Computed values

| crystal | space group | method | result |
|---|---|---|---|
| Cu₂ZnI₂Cl₂ | No. 35 | DFT (r2SCAN) | cell volume 369.8 Å³; number of formula units Z 2; volume per atom 26.41 Å³ |
| W₃Si₄N₉ | No. 187 | DFT (PBE) | cell volume (16 atoms) 181.3 Å³; volume per atom 11.33 Å³ |
| SrB₂S₄ | No. 66 | DFT (r2SCAN) | cell volume (Z = 4) 549.2 Å³ |
| Y₄Ag₄SeS₃Te₄ | No. 6 | MACE-MPA-0 (machine-learned potential) | volume of the unit cell (16 atoms) 425.3 Å³; volume per atom 26.58 Å³ |